Crystal  Space group  Functional  Remark  Bulk modulus in HSE06 [GPa]  Shear modulus in HSE06 [GPa]  Young's modulus in HSE06 [GPa]
Pb5Ti6SnO18  P4mm  HSE  relaxed again to a c axis 9% longer than its try's  68  44  108
Sr2Cu2O5  Pna21  HSE  -  64  32  81